TlH₂N [P2₁/m, No. 11], +1.5% biaxial strain in the (001) plane by r2SCAN+rVV10 (remark: doubtful: a label or description may not fit the structure that was computed) => lattice constant a 5.613 Å, lattice constant c 5.575 Å, density 6.790 g/cm³, strain normal to the (001) plane -0.580 %
CsK₂ScP₂O₈ [P3̄m1, No. 164], Na(K) center, 1 in 4 by r²SCAN => lattice constant a 5.471 Å, lattice constant c 7.804 Å, mean distance from the doped site to its 7 nearest neighbours 2.793 Å, change in volume per atom -1.972 %
SnSi7 [Cm], +0.8% biaxial strain in the (001) plane by HSE => lattice constant a 13.18 Å, lattice constant b 3.970 Å, lattice constant c 6.809 Å, density 2.988 g/cm³, mean distance to the nearest neighbour 2.382 Å, shortest distance from Sn to its first shell of neighbours 2.529 Å
AuAl₈ [I4/mmm, No. 139] by GGA-PBEsol => lattice constant a 8.520 Å, lattice constant c 3.994 Å, density 4.728 g/cm³, mean distance to the nearest neighbour 2.827 Å, shortest distance between two atoms 2.825 Å
ScNi [Pm3̄m, No. 221] by HSEsol => lattice constant a 3.120 Å; vs lab value: a = 3.171 Å (CsCl type)
ZnIrBr₆ [R3̄, No. 148] by r²SCAN => lattice constant a 6.383 Å, lattice constant c 17.15 Å, density 6.067 g/cm³, mean distance to the nearest neighbour 2.507 Å
Mg₆InSn [P6̄m2, No. 187] by r²SCAN => lattice constant a 6.277 Å, lattice constant c 5.204 Å, density 3.547 g/cm³, mean distance to the nearest neighbour 3.132 Å
HfAu₄Ag [C2/m, No. 12] by GGA-PBEsol => lattice constant a 4.915 Å, lattice constant b 8.649 Å, lattice constant c 4.955 Å, density 16.94 g/cm³, mean distance to the nearest neighbour 2.844 Å